DFT results

Formula, Space group, Method, Main component Vzz of the EFG tensor at I [×10²¹ V/m²], I-site field-gradient asymmetry parameter, Magnitude of e²qQ/h at the I site [MHz], Highest-frequency I NQR line [MHz]
ordered CsI0.2Br0.8, "Immm, No. 71", r²SCAN+rVV10, 2.40, 0.97, 39.9, 10.6